As4 Cd1 Hg1 Mg4 in Pm, No. 6
functional: GGA-PBEsol
unit cell volume: 214.3 Å³
number of formula units Z: 1
volume per atom: 21.43 Å³

Sb1 Se2 in P6_3/mmc, No. 194
functional: r²SCAN+D3(BJ)
cell volume (6 atoms): 151.6 Å³

Li1 Os1 Pt2 in P-6m2, No. 187
functional: r²SCAN
unit-cell volume: 57.12 Å³
number of formula units Z: 1

O2 Ru1 in P4_2/mnm, No. 136
functional: GGA-PBE
cell volume V (6 atoms): 63.60 Å³
volume per atom: 10.60 Å³

C1 Si1 Sn2 in P-4m2, No. 115
functional: PET-OMAD-S (machine-learned potential)
unit cell volume (4 atoms): 84.09 Å³
volume per atom: 21.02 Å³

Ta in Im-3m, No. 229
functional: GGA-PBEsol
unit cell volume (2 atoms): 35.36 Å³

As2 Ba2 O8 Pb1 in R-3m, No. 166
functional: GGA-PBEsol
volume of the unit cell (hexagonal axes, 39 atoms): 590.1 Å³

ThNCl in P4/nmm
functional: HSE
conventional cell volume (Z = 2): 116.2 Å³

O2 Pb1 Sc1 in R-3m, No. 166
functional: r²SCAN
unit cell volume (hexagonal axes, Z = 3): 188.4 Å³
volume per atom: 15.70 Å³

Fe5Ni4Ir2Ga in P1
functional: GGA-PBEsol
unit-cell volume: 139.5 Å³
number of atoms in the cell: 12
volume per atom: 11.63 Å³

Ag1 Au6 Bi5 In4 in Fmmm, No. 69
functional: HSE
cell volume V (64 atoms): 1495 Å³

Nb2 O6 Pb1 in P-31m, No. 162
functional: r²SCAN
unit cell volume: 130.3 Å³
number of atoms in the cell: 9
volume per atom: 14.48 Å³

In1 Te1 in I4/mcm, No. 140
functional: GGA-PBEsol
cell volume V (16 atoms): 487.2 Å³

Cr1 W2 in Cmcm, No. 63
functional: r²SCAN
unit-cell volume (12 atoms): 173.8 Å³
volume per atom: 14.48 Å³

Nb1 Pd1 Ta1 Te6 in Cm, No. 8
functional: r²SCAN+rVV10
volume of the conventional unit cell: 493.0 Å³
number of atoms in the cell: 18

Pd2 Sb1 Te2 in P6_3/mmc, No. 194
functional: r²SCAN
volume of the unit cell (10 atoms): 234.4 Å³